Task: estimate the PBEsol with the coupling to phonons result for Ca2SnGe2 [P4/mbm].
Answer: Sommerfeld coefficient γ 6.81 mJ/(mol K²)

Task: estimate the PBEsol with the coupling to phonons result for NaGa2Ge2 [I4/mmm].
Answer: Sommerfeld coefficient γ 5.80 mJ/(mol K²)

Task: estimate the PBEsol with the coupling to phonons result for CaAu [Cmcm].
Answer: Sommerfeld coefficient γ 4.30 mJ/(mol K²)

Task: estimate the PBEsol with the coupling to phonons result for V3Re4Si [Im-3m].
Answer: Sommerfeld coefficient γ 10.02 mJ/(mol K²)

Task: estimate the PBEsol with the coupling to phonons result for ZrNbC2 [P63/mmc].
Answer: Sommerfeld coefficient γ 13.05 mJ/(mol K²)

Task: estimate the PBEsol with the coupling to phonons result for CeRuRh [Imma].
Answer: Sommerfeld coefficient γ 15.20 mJ/(mol K²)

Q: What does PBEsol with the coupling to phonons give for SrAlSn [P63mc]?
A: The Sommerfeld coefficient γ is 4.22 mJ/(mol K²).

Task: estimate the PBEsol with the coupling to phonons result for Ca3Zn [Cmcm].
Answer: Sommerfeld coefficient γ 12.68 mJ/(mol K²)

Task: estimate the PBEsol with the coupling to phonons result for Li2CaAl [Fm-3m].
Answer: Sommerfeld coefficient γ 12.46 mJ/(mol K²)

Task: estimate the PBEsol with the coupling to phonons result for Rh3H8 [Pm-3m].
Answer: Sommerfeld coefficient γ 12.62 mJ/(mol K²)

Q: What does PBEsol with the coupling to phonons give for CaLaBe2Si2 [P-3m1]?
A: The Sommerfeld coefficient γ is 9.40 mJ/(mol K²).

Q: What does PBEsol with the coupling to phonons give for Y4SiAs2Br [I4/mmm]?
A: The Sommerfeld coefficient γ is 5.37 mJ/(mol K²).

Task: estimate the PBEsol with the coupling to phonons result for 1T-PtSe2 [P-3m1].
Answer: Sommerfeld coefficient γ 2.93 mJ/(mol K²)

Q: What does PBEsol with the coupling to phonons give for LiRh6P4 [P-6m2]?
A: The Sommerfeld coefficient γ is 13.54 mJ/(mol K²).

Task: estimate the PBEsol with the coupling to phonons result for MgTl3 [Pm-3m].
Answer: Sommerfeld coefficient γ 9.02 mJ/(mol K²)

Task: estimate the PBEsol with the coupling to phonons result for ε-NiIn [P6/mmm].
Answer: Sommerfeld coefficient γ 2.38 mJ/(mol K²)

Task: estimate the PBEsol with the coupling to phonons result for LiSn [I213].
Answer: Sommerfeld coefficient γ 2.83 mJ/(mol K²)

Task: estimate the PBEsol with the coupling to phonons result for MgGa2 [P63/mmc].
Answer: Sommerfeld coefficient γ 3.06 mJ/(mol K²)

Task: estimate the PBEsol with the coupling to phonons result for SnTa2Se4 [R-3m].
Answer: Sommerfeld coefficient γ 20.43 mJ/(mol K²)

Task: estimate the PBEsol with the coupling to phonons result for Hf2Zr3S3 [P-6m2].
Answer: Sommerfeld coefficient γ 14.47 mJ/(mol K²)

Q: What does PBEsol with the coupling to phonons give for NiAs-type PdSb?
A: The Sommerfeld coefficient γ is 3.09 mJ/(mol K²).

Q: What does PBEsol with the coupling to phonons give for LaAcPt2Si2 [P-6m2]?
A: The Sommerfeld coefficient γ is 20.97 mJ/(mol K²).

Q: What does PBEsol with the coupling to phonons give for Zr6RuPb2 [P-62m]?
A: The Sommerfeld coefficient γ is 53.44 mJ/(mol K²).

Q: What does PBEsol with the coupling to phonons give for Sr2Rh5B4 [Fmmm]?
A: The Sommerfeld coefficient γ is 18.65 mJ/(mol K²).